Simulation summary

Compound  Symmetry  System  Theory  Remark  Result
BaZrSb2O8  P-3m1  -  HSE06+BSE  -  lowest direct exciton binding energy 1.046 eV; energy of the first bright exciton 3.458 eV; BSE refractive index at 589 nm 1.973
silver tin gallium fluoride AgSnGaF6  P312, no. 149  with the lattice vectors of NaSnGaF6  HSE06+BSE  -  lowest direct exciton binding energy 1.647 eV; BSE refractive index at 589 nm 1.894
cubic ZnO2  -  -  HSE06+BSE  -  lowest direct exciton binding energy 1.326 eV; energy of the first bright exciton 3.208 eV; 589 nm reflectivity 10.29 %; real refractive index (589 nm) 1.945
potassium lanthanum oxide KLaO2  P63/mmc, no. 194  pressure: 10 GPa  HSE06+BSE  doubtful  lowest direct exciton binding energy 0.629 eV; BSE refractive index at 589 nm 2.009